Simulation summary

[HSE06+SOC] tetragonal FSb₃Sr₅ in I4/mcm, holes: thermopower S with 1e+18 carriers/cm³ at 900 K = 516 μV/K, thermopower S with 1e+19 carriers/cm³ at 900 K = 349 μV/K, thermopower S with 1e+20 carriers/cm³ at 900 K = 177 μV/K, thermopower S with 1e+21 carriers/cm³ at 900 K = 62 μV/K
[r²SCAN] monoclinic CsSiTe₄TlZn in C2/c, temperature: 300: c-axis κ_lat at 300 K from first-principles Boltzmann transport (r²SCAN) = 0.18 W/mK
[r²SCAN] monoclinic Ba₃In₄Sn₂ in C2/m: n(Sn 5s) per atom summed over filled states = 1.4, Sn 5s-band center vs. EF (occupied states) = -7.43 eV, n(Sn 5p) per atom summed over filled states = 3.3, Sn 5p-band center vs. EF (occupied states) = -2.04 eV
[r²SCAN] Zr4Ti2Sn3C3 in C2/c: n(Sn 5p) per atom summed over filled states = 2.8, Sn 5p-band center vs. EF (occupied states) = -3.19 eV, n(C 2p) per atom summed over filled states = 3.3, C 2p-band center vs. EF (occupied states) = -3.56 eV
[HSE06+SOC] rhombohedral LiNbO₆Sr₃ in R-3c, holes: maximum power factor per unit relaxation time (PF/τ) at 300 K = 16 ×10¹⁰ W/(m K² s), maximum power factor per unit relaxation time (PF/τ) at 600 K = 25 ×10¹⁰ W/(m K² s), maximum power factor per unit relaxation time (PF/τ) at 900 K = 27 ×10¹⁰ W/(m K² s)
[r2SCAN+U] monoclinic Fe₃H₂O₁₀P₂ in P2₁/c, at 300 K: phononic part of the thermal conductivity = 3.3 W/mK, kL (no isotope scattering) = 3.3 W/mK, lattice thermal conductivity κL for 100 nm grains = 2.8 W/mK, thermal diffusivity α (lattice only) = 1.3 mm²/s, ρc_v = 2.48 MJ/(m³ K), heat-capacity-weighted anharmonic phonon linewidth as a percentage of frequency = 3.0
[r²SCAN] Fe2Si in P-3m1, dilute Sb solute (remark: it replaces Si): solution energy at the solubility limit = 2.34 eV, solute relaxation volume = 9.9 Å³ per solute atom
[r2SCAN with HSE06 band edges] ZnO(10-10) covered by Ag₃Sn (remark: this method failed its lab check): electron Schottky barrier = 0.03 eV, hole Schottky barrier = 2.47 eV